Simulation summary

With HSE06, we obtain for Hg3Tl4S2 in C2/m a calculated bandgap energy of 0.00 eV.
With r²SCAN+U+rVV10, we obtain for Fr2VI6 in R-3m a magnitude of ms(V) with SOC of 1.98 μB and a total spin magnetic moment with spin-orbit coupling of 1.95 μB per formula unit.
Calculations on TaFe2Al in P4/mmm (on the lattice of VFe2Al) with MGGAC yield an electronic density of states near the Fermi level (within about 0.2 eV) of 0.177 states/eV per atom and an average Fermi velocity of 4.094 10⁵ m/s.
With mBEEF, we obtain for ZnTaNi2 in P4/mmm a volume per atom of 12.6 Å³/atom.
Calculations on Sr3Rh2O6 in R-3c (at 600 K) with r2SCAN yield a κph ∥ a of 2.1 W m-1 K-1, a κph ∥ b of 2.1 W m-1 K-1 and a κL,c of 3.8 W m-1 K-1.
Calculations on Ag2HgGeSe3S in Cm with r²SCAN+SOC (remark: The undoped crystal's own electrons and holes change the coefficient by 10 μV/K or more up to 10¹⁹ per cm³ at 600 K and up to 10²⁰ at 900 K, and the second set's often at heavier doping and lower temperature too. Those values, of which some even have their sign reversed, hang on the gap, and on giving electrons and holes the same relaxation time. r2SCAN usually makes a gap too narrow. HSE06 gives these bands a gap of 0.82 eV) yield an undoped electrical conductivity over relaxation time along the best-conducting direction at 300 K of 0.0043 ×10¹⁸ per Ω m s, an undoped electrical conductivity over relaxation time along the best-conducting direction at 600 K of 0.26 ×10¹⁸ per Ω m s, an undoped electrical conductivity over relaxation time along the best-conducting direction at 900 K of 1.3 ×10¹⁸ per Ω m s, an undoped conductivity-to-relaxation-time ratio in the second most conductive principal direction at 300 K of 0.0026 ×10¹⁸ per Ω m s, an undoped conductivity-to-relaxation-time ratio in the second most conductive principal direction at 600 K of 0.17 ×10¹⁸ per Ω m s and an undoped conductivity-to-relaxation-time ratio in the second most conductive principal direction at 900 K of 0.84 ×10¹⁸ per Ω m s.
Calculations on Ba2Au5Sb2As in P-4m2 with r2SCAN yield a volume per atom of 26.2 Å³/atom.
Calculations on Co_Cr (site 2 of 3) in rhombohedral Cr2Se3 (Co doping level: 12.5%) with r2SCAN yield an electronic density of states near the Fermi level (within about 0.4 eV) of 0.287 states/eV per atom, a spin polarization around the Fermi energy of 65.69 %, a total spin magnetic moment of the cell of 21.02 μB and a largest single-site spin moment (m_max) of 3.215 μB.
With r²SCAN shifted to the HSE06 gap, we obtain for Pd2P2O7 in C2/c a refractive index at 589 nm normal to the ab plane of 1.96, a real part of the refractive index for E ∥ b at 589 nm of 1.99 and an a-axis refractive index at 589 nm of 2.13.
With PET-OMAD-S (machine-learned potential), we obtain for BaSr2CaIr4 in Pm (periodic 2/2 multilayer) a ΔEf of -0.16 eV per atom.
Calculations on BeCu2Br4 in I-42m with rSCAN yield a calculated bandgap energy of 2.31 eV.
With r²SCAN with HSE06 band edges, we obtain for Ni on Zr's site in CaZr2TeO8 in Cmmm an emission linewidth at 300 K for electron capture by the -1 charge state of 0.69 eV.
With r2SCAN, we obtain for the (010) surface of CaLaZn3 in Cmcm (ending in Ca over Zn) a surface energy per unit area of 0.52 J m⁻².
With r2SCAN, we obtain for SrB4O7 in Pmn2_1 a most intense Raman peak of 633 cm^-1, a percent of the area under the Raman spectrum due to the strongest band of 16, an absolute Raman efficiency of the dominant peak of 5.9 ×10⁻⁹ per cm per sr, a summed Raman efficiency ΣS_i (all peaks) of 37 ×10⁻⁹ per cm per sr and an average high-frequency dielectric constant ε∞ of 3.03.
Calculations on C14H8S4 in P-1 with HSE06 yield a calculated bandgap energy of 2.77 eV.
Calculations on Ta2VSe4S2 in R3m with r²SCAN+rVV10 yield a volume per atom of 20.8 Å³/atom.
Calculations on AgNi2GaF8 in Cmmm with r²SCAN+U yield a convex hull distance ΔE_hull of 85 meV/atom and a calculated density of 5.05 g/cc.
Calculations on ZnSnAsP in Cc (temp. 300 K) with r2SCAN yield a median free path of the heat carriers of 610 nm, a median phonon group velocity (heat-carrying modes) of 2.6 km s⁻¹ and a median relaxation time of heat-carrying phonons of 240 ps.
With r²SCAN+rVV10, we obtain for amorphous Se-Ge-Sb-S (24 at.% Ge, 19 at.% Sb and 13 at.% S, balance Se) (remark: a learned potential made the glass) a constant-volume specific heat (harmonic approximation, 500 K) of 0.307 kJ/(kg K) and a constant-volume specific heat (harmonic approximation, 600 K) of 0.309 kJ/(kg K).
With r2SCAN, we obtain for MoRh3Ga2 in P4/mmm (remark: metallic, and in good metals electrons carry most of the heat) a B/G of 2.40, a longitudinal speed of sound of 5.85 km s⁻¹, a vt of 3.03 km s⁻¹, a vm of 3.39 km s⁻¹, a ΘD of 421 K and a minimal lattice thermal conductivity (k_min) of 1.2 W m-1 K-1.
With r2SCAN, we obtain for W10O29 in P2/m (+2.4% shear strain between [001] and [010]) a d_min(O–first shell) of 1.745 Å.
With r2SCAN, we obtain for Li2TaNbO6 in R3 a specific heat (300 K) of 0.503 kJ/(kg K).
With HSE06+SOC, we obtain for electrons in CaLa2PtO6 in P21/c a Seebeck coefficient S at T = 300 K and doping concentration 1e+18 cm⁻³ of -690 μV K⁻¹, a Seebeck coefficient S at T = 300 K and doping concentration 1e+19 cm⁻³ of -492 μV K⁻¹, a Seebeck coefficient S at T = 300 K and doping concentration 1e+20 cm⁻³ of -298 μV K⁻¹ and a Seebeck coefficient S at T = 300 K and doping concentration 1e+21 cm⁻³ of -128 μV K⁻¹.
Calculations on Sr4CuIn3 in Pmm2 with r2SCAN yield a resistivity–mean free path product along the worst axis of 146 ×10⁻¹⁶ Ω m².
Calculations on V3Co3Ga2 in R3m with r2SCAN yield an electronic density of states at the Fermi level N(EF) of 0.36 per eV per atom.
Calculations on valence-band holes in CaNbVO6 in P-31c with r²SCAN+SOC yield a (S²σ/τ)_max at T = 300 K of 21 ×10¹⁰ W/(m K² s), a (S²σ/τ)_max at T = 600 K of 28 ×10¹⁰ W/(m K² s) and a (S²σ/τ)_max at T = 900 K of 30 ×10¹⁰ W/(m K² s).
Calculations on beta-AlH3 with r2SCAN yield a shear modulus of elasticity of 34.7 GPa, an elastic modulus of 79.7 GPa, a Poisson's ratio of 0.15, a calculated density of 1.09 g/cc, a bulk modulus of 37.7 GPa and a universal anisotropic index of 0.12. In the lab, AlH3 (R-3c) shows a density of 1.42 g/cm³ and a bulk modulus of 40 GPa.
With r2SCAN, we obtain for SrPbSSe in R3m (remark: without LO-TO splitting) an ω_max(Γ) of 205 cm^-1.
Calculations on Pd6Cu5Te in Immm with r2SCAN yield an average Bader charge of Pd of -0.26 e, an average Bader charge of Cu of 0.24 e and an average Bader charge of Te of 0.34 e.
With MACE-MPA-0+D3(BJ) (machine-learned potential), we obtain for Hf2N2Se in Immm a ΔEf of -1.72 eV per atom.
With r2SCAN, we obtain for Ca2Rh5Ga4 in Fmmm (remark: metallic, and in good metals electrons carry most of the heat) a B/G of 2.65, a longitudinal speed of sound of 4.83 km s⁻¹, a vt of 2.42 km s⁻¹, a vm of 2.71 km s⁻¹, a ΘD of 307 K and a minimal lattice thermal conductivity (k_min) of 0.78 W m-1 K-1.
Calculations on RbCu2SnCl8 in P-1 with r²SCAN+rVV10 yield a convex hull distance ΔE_hull of 35 meV/atom, a cohesive energy of 3.13 eV per atom, a calculated density of 3.24 g/cc and a formation energy with SOC of -1.211 eV per atom.